First-principles data

DFT-r2SCAN predicts that Pd7Ca3Ge4 (C2/m) has an imaginary part of the interband dielectric function at 3 eV of 9.4 and an imaginary part of the interband dielectric function at 5 eV of 5.1.
DFT-r2SCAN predicts that In2AgMg4 (Cmmm) has an imaginary part of the interband dielectric function at 0.5 eV of 99, an imaginary part of the interband dielectric function at 0.75 eV of 68, an imaginary part of the interband dielectric function at 1 eV of 34, an imaginary part of the interband dielectric function at 1.25 eV of 28, an imaginary part of the interband dielectric function at 1.5 eV of 25 and an imaginary part of the interband dielectric function at 2 eV of 21.
DFT-r2SCAN gives Y4PSe3 (Cmmm) an imaginary part of the interband dielectric function at 0.5 eV of 28, an imaginary part of the interband dielectric function at 0.75 eV of 22, an imaginary part of the interband dielectric function at 1 eV of 22, an imaginary part of the interband dielectric function at 1.25 eV of 9.9, an imaginary part of the interband dielectric function at 1.5 eV of 5.1 and an imaginary part of the interband dielectric function at 2 eV of 2.7.
DFT-r2SCAN gives Ag2Mg5La (Immm) an imaginary part of the interband dielectric function at 3 eV of 8.3 and an imaginary part of the interband dielectric function at 5 eV of 2.1.
DFT-r2SCAN gives NiCu2Ga8 (C2/m) an imaginary part of the interband dielectric function at 3 eV of 14 and an imaginary part of the interband dielectric function at 5 eV of 5.2.
DFT-r2SCAN gives MgAg4Au (C2/m) an imaginary part of the interband dielectric function at 3 eV of 3.5 and an imaginary part of the interband dielectric function at 5 eV of 3.8.
r²SCAN+rVV10 gives La3YSb2 (Immm) an imaginary part of the interband dielectric function at 3 eV of 9.6 and an imaginary part of the interband dielectric function at 5 eV of 8.6.
DFT-r2SCAN gives RuMnCr (Imma) an imaginary part of the interband dielectric function at 3 eV of 25 and an imaginary part of the interband dielectric function at 5 eV of 11.
DFT-r2SCAN gives PtPd4Sc5 (P4/mmm) an imaginary part of the interband dielectric function at 0.5 eV of 9.2, an imaginary part of the interband dielectric function at 0.75 eV of 8.0, an imaginary part of the interband dielectric function at 1 eV of 15, an imaginary part of the interband dielectric function at 1.25 eV of 9.1, an imaginary part of the interband dielectric function at 1.5 eV of 6.8 and an imaginary part of the interband dielectric function at 2 eV of 4.8.
DFT-r2SCAN predicts that Mg3Ca4 (R-3) has an imaginary part of the interband dielectric function at 0.5 eV of 59, an imaginary part of the interband dielectric function at 0.75 eV of 36, an imaginary part of the interband dielectric function at 1 eV of 19, an imaginary part of the interband dielectric function at 1.25 eV of 12, an imaginary part of the interband dielectric function at 1.5 eV of 8.6 and an imaginary part of the interband dielectric function at 2 eV of 5.4.
DFT-r2SCAN predicts that IrMg (Cmmm) has an imaginary part of the interband dielectric function at 0.5 eV of 40, an imaginary part of the interband dielectric function at 0.75 eV of 37, an imaginary part of the interband dielectric function at 1 eV of 41, an imaginary part of the interband dielectric function at 1.25 eV of 38, an imaginary part of the interband dielectric function at 1.5 eV of 26 and an imaginary part of the interband dielectric function at 2 eV of 20.
DFT-r2SCAN gives Ni2TiSc2 (Immm) an imaginary part of the interband dielectric function at 3 eV of 14 and an imaginary part of the interband dielectric function at 5 eV of 5.9.